Calculated properties

[r2SCAN+rVV10] Sn2O3 [C2/m, #12], (20-1) surface, top layer Sn, then O: work of cleavage = 23.2 meV Å⁻², half the trace of the surface stress tensor (tensile positive) = 0.0 N/m
[r2SCAN+rVV10] ZrTeSeS [P2_1/m, #11], (001) surface, top layer Te, then Se: work of cleavage = 22.6 meV Å⁻², half the trace of the surface stress tensor (tensile positive) = 0.1 N/m
[r2SCAN+rVV10] 2H-WS2, (0001) surface, top layer S, then W: work of cleavage = 24.1 meV Å⁻², half the trace of the surface stress tensor (tensile positive) = 0.0 N/m